Computed values

Ag2 Ga4 Hg1 Sm2 Zn1 (#21) | DFT-PBEsol | volume: 20 Å3/atom
O1 Si3 Ti4 (#65) | hybrid DFT (HSE06) | B_0: 119 GPa
LaYV2O8 (I-4m2) | DFT (r2SCAN) | temperature derivative of the conduction band minimum energy at 300 K without thermal expansion: -0.17 meV/K | zero-point renormalization of the conduction band minimum at fixed lattice parameters: -193 meV | CB edge energy shift ΔE_c at 300 K excluding lattice expansion: -216 meV
Ag2 Ba1 Ge1 S2 Se2 (#5) | r2SCAN+rVV10 and r2SCAN | 44 component of the elastic stiffness tensor in Voigt notation: 19.2 GPa | 55 component of the elastic stiffness tensor in Voigt notation: 16.1 GPa | 66 component of the elastic stiffness tensor in Voigt notation: 13.0 GPa | 15 component of the elastic stiffness tensor in Voigt notation: -12.9 GPa | 25 component of the elastic stiffness tensor in Voigt notation: -4.0 GPa | 35 component of the elastic stiffness tensor in Voigt notation: -10.8 GPa
K2 Mg1 Se6 Zr2 (#12) | r2SCAN+rVV10 | ω_max: 281 cm^-1 | highest LO phonon frequency at Γ: 281 cm^-1 | DOS-weighted average phonon frequency ω_av: 141 cm^-1 | Debye temperature from the first moment of the phonon density of states: 270 K | largest gap in the vibrational density of states (VDOS): 0 cm^-1 | zero-point energy (ZPE): 26.2 meV per atom
Pd(NH₃)₄Cl₂·4NH₃ (#14) | r2SCAN+rVV10 | shortest N–H bond length: 1.02 Å | shortest Pd–N bond length: 2.05 Å | shortest H–Cl bond length: 2.30 Å
Co2 Mn1 (#63), (010) face, Co termination above Mn | DFT (r2SCAN) | vacuum work function: 4.5 eV
TaRuAs (P-6m2) | DFT (r2SCAN) | Fermi-level DOS projected onto Ta 5d orbitals (per eV per Ta atom): 0.26 | Fermi-level DOS projected onto Ru 4d orbitals (per eV per Ru atom): 0.19 | Fermi-level DOS projected onto As 4s orbitals (per eV per As atom): 0.017 | Fermi-level DOS projected onto As 4p orbitals (per eV per As atom): 0.093
Al2 Mg2 N4 Sr1 (#8) | DFT (r2SCAN) | specific heat capacity at constant volume c_V (T = 298 K): 0.645 J/(g K)
As1 Ni1 Sn1 (#14) | DFT (r2SCAN) | average Bader volume of Ni: 13.1 Å3 | average Bader volume of Sn: 20.7 Å3 | average Bader volume of As: 20.3 Å3
La4 Ru1 Se3 (#13) | r2SCAN+rVV10 | worst-axis ρ_0λ: 69.4 ×10⁻¹⁶ Ω m²
Cu2 Ni1 Si1 (#69) | DFT-PBEsol | density of states within about 0.4 eV of the Fermi energy: 0.364 states/eV per atom
Ca2InBi5 (Cmmm) | r2SCAN+rVV10 | interband contribution to ε_2 at 0.5 eV: 125 | interband contribution to ε_2 at 0.75 eV: 84 | interband contribution to ε_2 at 1 eV: 52 | interband contribution to ε_2 at 1.25 eV: 35 | interband contribution to ε_2 at 1.5 eV: 28 | interband contribution to ε_2 at 2 eV: 15
Ce1 K3 La3 Se8 (#166) | hybrid DFT (HSE06) | theoretical smallest valence-to-conduction band separation at the same k-point: 2.25 eV | theoretical E_g (with SOC): 1.97 eV | theoretical minimum direct band gap with spin-orbit coupling: 2.05 eV
Mo1 O9 Sn2 Sr3 (#12) | r2SCAN+U | magnetization M: 0.0 μB/atom
hexagonal InGaO3 (P63/mmc) | r2SCAN+rVV10 | G-modulus: 83 GPa | elastic modulus: 219 GPa
Pd9NiIn2 (P4/mmm) | DFT-PBEsol | magnetization M: 0.0 μB/atom
PbTiO3 (P2/c) | hybrid DFT (HSE06) | high-frequency dielectric constant ε_∞: 4.23 | index of refraction (n): 2.06 | birefringence: 0.167 | reflectivity below the band gap: 0.120 | electronic polarizability α_e: 10.6 Å³ per formula unit; vs expt.: PbTiO3 (P4mm): electronic permittivity = 7 (300 K), refractive index = 2.668 (ceramic, at 633 nm)
Ac1 Pr1 S3 (#62) | r2SCAN+rVV10 shifted to the HSE06 gap (remark: 4f levels left out) | theoretical energy difference ΔE (absorption onset minus band gap): 0.79 eV | photon energy at which the direct absorption coefficient reaches 10 μm⁻¹: 3.28 eV | absorption coefficient at 589 nm from direct transitions: 0.0098 per μm | ideal solar cell efficiency η (thickness L = 0.5 μm, direct absorption): 8.7 %
Na1 O5 V1 Zr1 (#15) | DFT (r2SCAN) | zz component of the Na electric-field-gradient tensor in its principal axis system: -1.59 ×10²¹ V/m² | η of the EFG at Na: 0.75 | Na NQCC (absolute value): 3.99 MHz | highest Na NQR frequency: 2.18 MHz | zz component of the Zr electric-field-gradient tensor in its principal axis system: -19.7 ×10²¹ V/m² | η of the EFG at Zr: 0.11
Ga1 Li2 Mn2 Te5 (#4) | DFT (r2SCAN) | magnetization M: 0.9 μB/atom
KRhPbH6 (F-43m) | DFT (r2SCAN) | density-of-states mass of conduction electrons: 1.1 m₀ | 300 K effective density of conduction-band states N_C: 2.9e+19 cm⁻³ | energy difference between the first and second conduction bands: 2.72 eV | effective mass of a hole (m*_h): 1.5 m₀ | density of states effective mass of holes: 5.0 m₀ | 300 K effective density of valence-band states N_V: 2.8e+20 cm⁻³
TiFeRuSi (F-43m), Sb on Si's site | r2SCAN with HSE06 band edges | (+/0) charge transition level above the VBM: 1.37 eV | (+/0) charge transition level below the CBM: 0.00 eV
Ni1 Sb4 U2 (#115) | hybrid DFT (HSE06) | theoretical electronic band gap: 0.0 eV
tungsten ditelluride (#187), conduction electrons | r2SCAN + spin-orbit coupling (remark: The undoped crystal's own electrons and holes change the coefficient by 10 μV/K or more up to 10¹⁹ per cm³ at 900 K, and the second set's often at heavier doping and lower temperature too. Those values hang on the gap, and on giving electrons and holes the same relaxation time. r2SCAN usually makes a gap too narrow) | S at carrier concentration 1e+18 cm⁻³ and T = 600 K: -669 μV K⁻¹ | S at carrier concentration 1e+19 cm⁻³ and T = 600 K: -478 μV K⁻¹ | S at carrier concentration 1e+20 cm⁻³ and T = 600 K: -283 μV K⁻¹ | S at carrier concentration 1e+21 cm⁻³ and T = 600 K: -111 μV K⁻¹
Ru1 V8 (#139) | DFT (r2SCAN) | reflectance (λ = 450 nm): 55 % | reflectance (λ = 550 nm): 59 % | reflectance (λ = 633 nm): 60 % | reflectance (λ = 650 nm): 60 %
Y2Sb6Si2B9N9Te6 (P3) | r2SCAN+D4 | magnetization M: 0.0 μB/atom
Nb1 S4 W1 (#6) | r2SCAN+D4 | IP of the freestanding monolayer: 6.07 eV | vacuum level offset ΔE_vac between the two sides of an isolated layer: 0.00 eV | theoretical ΔE_g (free-standing 1L − bulk): 0.00 eV | net sheet magnetisation of a free-standing layer: 0 μB per nm² | exfoliation energy (E_exf): 21.3 meV/Å²
monoclinic Sr₂CaWO₆, strontium vacancy, at the chemical potential limit most favorable to the defect | r2SCAN with HSE06 band edges | defect formation energy of the +2 charge state for E_F at the valence band edge: 1.15 eV | defect formation energy of the +1 charge state for E_F at the valence band edge: 2.01 eV | defect formation energy of the -1 charge state for E_F at the valence band edge: 4.69 eV | defect formation energy of the -2 charge state for E_F at the valence band edge: 6.27 eV
ScMn3Ge2 (P63/mmc) | DFT (r2SCAN) | zz component of the Sc electric-field-gradient tensor in its principal axis system: -1.19 ×10²¹ V/m² | η of the EFG at Sc: 0.00 | Sc NQCC (absolute value): 6.34 MHz | highest Sc NQR frequency: 1.36 MHz | zz component of the Ge electric-field-gradient tensor in its principal axis system: 6.77 ×10²¹ V/m² | η of the EFG at Ge: 0.00
LaSAt (C2/m) | HSE06+D3(BJ) | volume: 34 Å3/atom
Ag1 Cu1 Ga2 Se4 (#82), copper vacancy, at the chemical potential limit most favorable to the defect | r2SCAN with HSE06 band edges | defect formation energy of the 0 charge state for E_F at the valence band edge: 0.39 eV | defect formation energy of the -1 charge state for E_F at the valence band edge: 0.43 eV